Task: estimate the DFT-r2SCAN result for La2Pd6As (R-3m).
Answer: atomic volume 19 Å^3/atom

Task: estimate the MS1 result for Ta2Nb2CN (P3m1).
Answer: density of electronic states g(E) within roughly 0.2 eV on either side of the Fermi level 0.379 states/eV per atom

Task: estimate the r²SCAN+rVV10 result for MAX-phase Ti2AlN(0001) on top of tetragonal HfO2(100), coincidence cell 3 (remark: this method failed a lab check: work of separation).
Answer: work per unit area to separate the interface into two free surfaces 2.37 J m⁻²

Q: What does DFT-HSE06 give for SnVO4 (I41md)?
A: The largest sphere-integrated V moment magnitude is 0.83 μ_B.

Task: estimate the r²SCAN with spin–orbit coupling result for holes in ZnAuF5 (P-1).
Answer: maximum power factor per unit relaxation time (PF/τ) at 300 K 16 ×10¹⁰ W/(m K² s), maximum power factor per unit relaxation time (PF/τ) at 600 K 29 ×10¹⁰ W/(m K² s) and maximum power factor per unit relaxation time (PF/τ) at 900 K 34 ×10¹⁰ W/(m K² s)

Task: estimate the DFT-r2SCAN result for ZnBi2 (001) (P41212).
Answer: surface energy σ 0.2 J m⁻²

Q: What does r²SCAN+U give for TiVO3 (P1)?
A: The ΔH_f is -2.9 eV per atom.

Q: What does r²SCAN+rVV10 give for VMo2Se2S4 (P3m1)?
A: The energy above the hull (EAH) is 29 meV/atom, the atomization energy per atom is 4.77 eV per atom and the density is 5.05 g/cm^3.